DFT results

Q: What does PET-MAD-S 1.6 (machine-learned potential) give for CoSbS (P213, no. 198)?
A: The cell volume (Z = 4) is 199.2 Å³.

Task: estimate the HSEsol result for MgSiP2 (Pna21, no. 33).
Answer: volume of the unit cell (16 atoms) 329.9 Å³ and volume per atom 20.62 Å³

Task: estimate the r²SCAN result for Na2PbRhF8 (P2/m, no. 10).
Answer: cell volume V (Z = 2) 357.4 Å³

Task: estimate the r²SCAN result for K9(CN2)4(N3) (P1, no. 1).
Answer: cell volume (24 atoms) 451.7 Å³

Task: estimate the r²SCAN result for AcCuSn (P-6m2, no. 187).
Answer: unit cell volume (Z = 1) 82.20 Å³ and volume per atom 27.40 Å³

Q: What does SevenNet-0 (machine-learned potential) give for BaCO3 (Imm2, no. 44)?
A: The cell volume V is 167.9 Å³, the number of formula units Z is 2 and the volume per atom is 16.79 Å³.

Q: What does PBE give for MgO?
A: The volume of the unit cell is 76.60 Å³ and the number of formula units Z is 4.

Task: estimate the PBEsol result for Cu3Ir (I4/mmm, no. 139).
Answer: unit cell volume 97.08 Å³ and number of atoms in the cell 8

Task: estimate the r²SCAN result for ScZr3O (Pm-3m, no. 221).
Answer: conventional cell volume (5 atoms) 94.48 Å³

Q: What does HSE06 give for NiAuBi3 (P21/m, no. 11)?
A: The unit cell volume is 247.4 Å³ and the number of atoms in the cell is 10.

Task: estimate the WC result for SnC (P63/mmc, no. 194).
Answer: volume of the conventional unit cell 62.72 Å³, number of atoms in the cell 4 and volume per atom 15.68 Å³

Q: What does PET-MAD-S 1.6 (machine-learned potential) give for Mo6AlSi (Pm-3, no. 200)?
A: The unit cell volume (Z = 1) is 119.3 Å³.

Q: What does PET-OMat-S (machine-learned potential) give for AlBSb2 (I-42d, no. 122)?
A: The unit cell volume is 813.1 Å³ and the number of atoms in the cell is 32.

Q: What does r²SCAN give for matlockite-type CaHCl?
A: The unit cell volume (Z = 2) is 100.1 Å³.

Task: estimate the PBE result for LuCoNiO4 (R3m, no. 160).
Answer: conventional cell volume (hexagonal axes) 244.5 Å³ and number of formula units Z 3

Task: estimate the r²SCAN result for Au2Al7N7 (P3m1).
Answer: cell volume (16 atoms) 185.9 Å³